Calculated properties

monoclinic B3NaO5 [P2_1/c, monoclinic] by AM05 -> cell volume (108 atoms) 1243 Å³, volume per atom 11.51 Å³
cubic GeH6K2 [Fm-3m, cubic] by r2SCAN0 -> cell volume 481.5 Å³, number of atoms in the cell 36
cubic Br6Cs2EuNa [Fm-3m, cubic] by PBE -> cell volume 1564 Å³, number of atoms in the cell 40, volume per atom 39.10 Å³
orthorhombic Mo2NbTi [Cmmm, orthorhombic] by r2SCAN -> cell volume (8 atoms) 129.9 Å³, volume per atom 16.24 Å³